First-principles data

r2SCAN run on cubic boron arsenide [No. 216] finished: unit cell volume (Z = 4) = 109.7 Å³
r2SCAN run on MgGa2O4 [I4/mmm] finished: unit cell volume (Z = 2) = 146.3 Å³
PBEsol run on CdZn₃O₄ [No. 156] finished: cell volume = 101.9 Å³, number of formula units Z = 1
r2SCAN run on Ta₃C [No. 12] finished: volume of the unit cell (Z = 40) = 2387 Å³, volume per atom = 14.92 Å³
PBE run on InAlAsSb [R3m] finished: conventional cell volume (hexagonal axes) = 358.1 Å³, number of atoms in the cell = 12
r2SCAN run on LaIrAsO [No. 129] finished: cell volume V (Z = 2) = 145.3 Å³
PBEsol+D3 run on Cd₂SeTe [No. 156] finished: unit cell volume = 119.7 Å³, number of atoms in the cell = 4, volume per atom = 29.91 Å³
r2SCAN+rVV10 run on Y8C3N [R-3m] finished: volume of the conventional unit cell (hexagonal axes) = 804.6 Å³, number of formula units Z = 3
optB88-vdW run on Ta₃TiMo₂ [No. 123] finished: unit cell volume = 102.2 Å³, number of atoms in the cell = 6
PBEsol run on Ti₁₆Ru₁₅Sb [No. 225] finished: unit cell volume (Z = 4) = 1839 Å³
PET-MAD-S 1.6+D3(BJ) (machine-learned potential) run on HfTi₃Si₂C₆ [No. 156] finished: volume of the conventional unit cell = 149.3 Å³, number of atoms in the cell = 12, volume per atom = 12.44 Å³
PBEsol run on Pb₃S₂Se [No. 71] finished: volume of the conventional unit cell = 319.3 Å³, number of formula units Z = 2